{"formula": "RbAu(IO3)4", "sg": "C2, #5", "xc": "HSE06 hybrid DFT", "high-frequency dielectric constant ε_∞": 3.68, "refractive index": 1.92, "birefringence": 0.279, "reflectivity below the band gap": 0.099, "high-frequency polarizability α_∞ [Å³ per formula unit]": 33.9}
{"formula": "Sr2ZnRuO5", "sg": "Cmc2_1, #36", "xc": "r2SCAN meta-GGA", "theoretical minimum direct energy gap [eV]": 1.04}
{"formula": "Ca5Te4S", "sg": "Immm, #71", "xc": "r2SCAN+SOC", "a-axis electrical conductivity per relaxation time σ/τ of the undoped material at 900 K [×10¹⁸ per Ω m s]": 0.00031, "relaxation-time-normalized electrical conductivity of the undoped crystal parallel to the b axis at 900 K [×10¹⁸ per Ω m s]": 0.00025, "intrinsic c-axis conductivity per unit relaxation time (σ_c/τ) at T = 900 K [×10¹⁸ per Ω m s]": 0.00016}
{"formula": "(201) BaAuGa surface", "sg": "P2_13, #198", "xc": "r2SCAN meta-GGA", "γ_surf [J m⁻²]": 0.72}
{"formula": "27R-SiC", "sg": "R3m", "case": "+3% uniaxial strain along [1-100]", "xc": "MACE-MPA-0 (machine-learned potential)", "lowest zone-center optical phonon frequency (negative if imaginary) [cm-1]": 92.29}
{"formula": "Ti3PtC", "sg": "Imma, #74", "xc": "r2SCAN meta-GGA", "compression modulus [GPa]": 194}
{"formula": "EuRh3Ge7", "sg": "R-3c, #167", "xc": "r2SCAN meta-GGA", "largest local spin moment inside an integration sphere [μB]": 6.68, "splitting between spin-up and spin-down bands averaged over the top 1 eV of filled states [eV]": 0.013, "mean spin splitting ⟨ΔE_s⟩ of the empty bands (lowest 1 eV) [eV]": 0.012, "maximal spin polarization P of the charge current [%]": 0.0, "min E(other magnetic orders) − min E(altermagnetic orders) [meV per magnetic atom]": -0.9}
{"formula": "Ba2Zn3In4Ga", "sg": "P-4m2, #115", "xc": "r2SCAN meta-GGA", "ρ [g cm⁻³]": 6.48}